compound; symmetry; theory; result
Mg2CuGaTe4; I-42m; MS2; "unit cell volume 480.8 Å³; number of formula units Z 2"
Cu4 La1 Y1; Immm, no. 71; r²SCAN; "volume of the conventional unit cell 232.7 Å³; number of formula units Z 2"
O5 Sc2 Se1; P2_1/c, no. 14; r²SCAN; cell volume V (32 atoms) 430.1 Å³
CaCo2As2; P-3m1; r²SCAN; volume of the conventional unit cell (5 atoms) 87.04 Å³
Mo1 O6 Y1 Zn2; C2/m, no. 12; r²SCAN; unit cell volume (Z = 4) 507.2 Å³
S4 Sb1 Sc1 Sn1; I-4m2, no. 119; GGA-PBEsol; "unit cell volume 319.7 Å³; number of atoms in the cell 14; volume per atom 22.84 Å³"
K1 O3 W1; Pm-3m, no. 221; r²SCAN; "volume of the conventional unit cell 60.40 Å³; number of atoms in the cell 5; volume per atom 12.08 Å³"
KAlTe2; C2/c; r²SCAN+rVV10; unit cell volume (Z = 16) 2248 Å³